Simulation summary

Calculations on Pd₄Ti₃ (R-3) with r2SCAN yield a free-carrier plasma energy without interband screening of 2.50 eV, a minimum unscreened ħω_p over polarizations of 2.19 eV, a ħω of the lowest plasmon of 10.29 eV, an opaque-surface solar absorptance α_sol of 44 %, a T_vis of a 10 nm film of 24 % and a spectral width of the hyperbolic regime of 0.00 eV.
Calculations on AlIrRhY₂ (Imm2) with r2SCAN yield a free-carrier plasma energy without interband screening of 3.56 eV, a minimum unscreened ħω_p over polarizations of 2.44 eV, a ħω of the lowest plasmon of 13.07 eV, an opaque-surface solar absorptance α_sol of 45 %, a T_vis of a 10 nm film of 33 % and a spectral width of the hyperbolic regime of 0.00 eV.
Calculations on Pd₃Ca₂Sr₂ (C2/m) with r2SCAN yield a free-carrier plasma energy without interband screening of 3.41 eV, a minimum unscreened ħω_p over polarizations of 2.72 eV, a ħω of the lowest plasmon of 6.44 eV, a −ε1/ε2 at 633 nm of 0.55, an opaque-surface solar absorptance α_sol of 44 % and a T_vis of a 10 nm film of 48 %.
Calculations on Mg₆CaSr₂ (P6/mmm) with r2SCAN yield a free-carrier plasma energy without interband screening of 3.98 eV, a minimum unscreened ħω_p over polarizations of 3.67 eV, a ħω of the lowest plasmon of 9.71 eV, a −ε1/ε2 at 633 nm of 1.3, an opaque-surface solar absorptance α_sol of 24 % and a T_vis of a 10 nm film of 45 %.
Calculations on ordered Hf₀.₂Zr₀.₈Ru (P4/mmm) with r2SCAN yield a free-carrier plasma energy without interband screening of 4.57 eV, a minimum unscreened ħω_p over polarizations of 4.38 eV, a ħω of the lowest plasmon of 12.37 eV, an opaque-surface solar absorptance α_sol of 45 %, a T_vis of a 10 nm film of 22 % and a spectral width of the hyperbolic regime of 0.00 eV.
Calculations on InCrSc₂C (P4/mmm) with r2SCAN yield a free-carrier plasma energy without interband screening of 3.34 eV, a minimum unscreened ħω_p over polarizations of 3.03 eV, a ħω of the lowest plasmon of 14.00 eV, an opaque-surface solar absorptance α_sol of 54 %, a T_vis of a 10 nm film of 29 % and a spectral width of the hyperbolic regime of 0.00 eV.
With r2SCAN, we obtain for Rh₂FeMg (Fm-3m) a free-carrier plasma energy without interband screening of 4.91 eV, a ħω of the lowest plasmon of 8.11 eV, an opaque-surface solar absorptance α_sol of 41 %, a T_vis of a 10 nm film of 15 % and an absorptive part ε2 of the interband dielectric function averaged from 800 to 2500 nm of 18.
Calculations on AlRh₃Ca₂ (R-3m) with r2SCAN yield a free-carrier plasma energy without interband screening of 3.89 eV, a minimum unscreened ħω_p over polarizations of 3.72 eV, a ħω of the lowest plasmon of 8.90 eV, a −ε1/ε2 at 633 nm of 0.28, an opaque-surface solar absorptance α_sol of 38 % and a T_vis of a 10 nm film of 25 %.
With r2SCAN, we obtain for SnPdSrSi₂ (I4mm) a free-carrier plasma energy without interband screening of 5.31 eV, a minimum unscreened ħω_p over polarizations of 4.06 eV, a ħω of the lowest plasmon of 14.36 eV, an opaque-surface solar absorptance α_sol of 41 %, a T_vis of a 10 nm film of 27 % and a spectral width of the hyperbolic regime of 0.00 eV.
With r2SCAN, we obtain for Rh₂Mg₅ (Ibam) a free-carrier plasma energy without interband screening of 4.97 eV, a minimum unscreened ħω_p over polarizations of 4.65 eV, a ħω of the lowest plasmon of 12.11 eV, a −ε1/ε2 at 633 nm of 0.73, an opaque-surface solar absorptance α_sol of 31 % and a T_vis of a 10 nm film of 30 %.
With r2SCAN, we obtain for Rh₂CeSi (Cmcm) a free-carrier plasma energy without interband screening of 2.57 eV, a minimum unscreened ħω_p over polarizations of 2.08 eV, an opaque-surface solar absorptance α_sol of 44 %, a T_vis of a 10 nm film of 20 % and an absorptive part ε2 of the interband dielectric function averaged from 800 to 2500 nm of 36.
With r2SCAN, we obtain for IrYRa₂O₆ (Fm-3m) a free-carrier plasma energy without interband screening of 1.57 eV, a ħω of the lowest plasmon of 0.95 eV, a width of the transparent region above the plasmon frequency of 1.03 eV, an opaque-surface solar absorptance α_sol of 79 %, a T_vis of a 10 nm film of 75 % and an absorptive part ε2 of the interband dielectric function averaged from 800 to 2500 nm of 0.36.
Calculations on Hf₄BTe₅ (C2/m) with r2SCAN+rVV10 yield a free-carrier plasma energy without interband screening of 2.46 eV, a minimum unscreened ħω_p over polarizations of 1.57 eV, a ħω of the lowest plasmon of 18.26 eV, an opaque-surface solar absorptance α_sol of 58 %, a T_vis of a 10 nm film of 44 % and a spectral width of the hyperbolic regime of 0.00 eV.
Calculations on In₆PdCa (P4/mmm) with r2SCAN yield a free-carrier plasma energy without interband screening of 5.37 eV, a minimum unscreened ħω_p over polarizations of 5.04 eV, a ħω of the lowest plasmon of 11.53 eV, a −ε1/ε2 at 633 nm of 0.23, an opaque-surface solar absorptance α_sol of 32 % and a T_vis of a 10 nm film of 15 %.
With r2SCAN, we obtain for In₃ScCa₂ (Cmmm) a free-carrier plasma energy without interband screening of 4.09 eV, a minimum unscreened ħω_p over polarizations of 3.55 eV, a ħω of the lowest plasmon of 11.63 eV, a −ε1/ε2 at 633 nm of 0.07, an opaque-surface solar absorptance α_sol of 39 % and a T_vis of a 10 nm film of 21 %.
Calculations on In₂ZnPt₃Zr₃ (Amm2) with r2SCAN yield a free-carrier plasma energy without interband screening of 3.08 eV, a minimum unscreened ħω_p over polarizations of 1.06 eV, a ħω of the lowest plasmon of 13.14 eV, an opaque-surface solar absorptance α_sol of 46 %, a T_vis of a 10 nm film of 17 % and a spectral width of the hyperbolic regime of 0.45 eV.